MnSi2 in I4/mcm by DFT (PBEsol) => unit cell volume (Z = 4) 146.5 Å³
F6 Li2 Th1 in No. 225 by hybrid DFT (HSE06) => unit cell volume 382.7 Å³, number of atoms in the cell 36
rock-salt HfN by DFT (r2SCAN) => unit cell volume 91.83 Å³, number of atoms in the cell 8
Al3 Ca3 Cu1 Ge2 in No. 189 by DFT (r2SCAN) => unit cell volume 182.1 Å³, number of atoms in the cell 9, volume per atom 20.23 Å³
Ba1 F6 Pb2 in No. 71 by DFT (r2SCAN) => unit cell volume 325.8 Å³, number of formula units Z 2
BaSnO3 in R-3c by DFT (LDA) => unit cell volume (hexagonal axes) 417.6 Å³, number of formula units Z 6, volume per atom 13.92 Å³
Cl3 Co1 Tl1 in No. 194 by PET-OMat-S (machine-learned potential) => unit cell volume 251.1 Å³, number of formula units Z 2
MnP-type FeP by rev-vdW-DF2 => unit cell volume (Z = 4) 90.12 Å³, volume per atom 11.26 Å³
Cu4 Y3 Zn4 in No. 71 by DFT (r2SCAN) => unit cell volume 397.8 Å³, number of formula units Z 2
B20 RuGe in No. 198 by DFT (PBEsol) => unit cell volume (Z = 4) 112.5 Å³, volume per atom 14.07 Å³
AgHg2AlS4 in I-42m by r2SCAN+rVV10 => unit cell volume (Z = 2) 371.0 Å³
Mg3Pt4Au2Ga2Bi in I4/mmm by DFT (r2SCAN) => unit cell volume (48 atoms) 822.2 Å³, volume per atom 17.13 Å³
C4 Hf1 Mo1 Nb2 in No. 10 by PET-OMat-S (machine-learned potential) => unit cell volume 91.14 Å³, number of atoms in the cell 8
Al2 Co3 Ti1 in No. 65 by DFT (r2SCAN) => unit cell volume (24 atoms) 286.9 Å³
ordered Mg₀.₂Zn₀.₈Se in No. 166 by SevenNet-0 (machine-learned potential) => unit cell volume (hexagonal axes, 30 atoms) 590.0 Å³, volume per atom 19.67 Å³
Mo7TcGe8Si8 in I4mm by DFT (r2SCAN) => unit cell volume 679.2 Å³, number of formula units Z 2